DFT (PBEsol) run on Ga3 Ge3 Lu1 O14 Si1 in C2/m (remark: doubtful: the cell and its end members may not have kept one structure) finished: energy relative to the composition-weighted average of Lu4SiGe3O14 and Ga4SiGe3O14 in their R-3m forms = -0.156 meV per atom